Simulation summary

rev-vdW-DF2 run on tetragonal SrZn2GeSi in I4mm finished: electronic density of states near the Fermi level (within about 0.2 eV) = 0.209 states/eV per atom
DFT (r2SCAN) run on orthorhombic TiNbW2N4 in Pmm2 finished: electronic density of states near the Fermi level (within about 0.2 eV) = 0.305 states/eV per atom
vdW-DF2 run on orthorhombic Zr4N3 in Cmmm finished: electronic density of states near the Fermi level (within about 0.2 eV) = 0.468 states/eV per atom
TPSS run on tetragonal YScCuAg in P4mm finished: electronic density of states near the Fermi level (within about 0.2 eV) = 0.742 states/eV per atom, mean Fermi velocity ⟨v_F⟩ = 3.834 10⁵ m/s
vdW-DF3-opt2 run on orthorhombic VC (vanadium monocarbide) in Cmcm, on the lattice of VB finished: electronic density of states near the Fermi level (within about 0.2 eV) = 0.798 states/eV per atom, mean Fermi velocity ⟨v_F⟩ = 3.608 10⁵ m/s
r2SCAN+rVV10+SOC run on W5Mo4 in C2/m, (100) surface, 18.9 Å film finished: electronic density of states near the Fermi level (within about 0.2 eV) = 0.721 states/eV per atom
DFT (PBEsol) run on monoclinic Y3Te2S2 in C2/m, (001) slab, 21.5 Å film finished: electronic density of states near the Fermi level (within about 0.2 eV) = 0.267 states/eV per atom
HSE03+SOC run on HfWGe2Si2 in P4mm, on the lattice of NbWGe2Si2 finished: electronic density of states near the Fermi level (within about 0.2 eV) = 0.245 states/eV per atom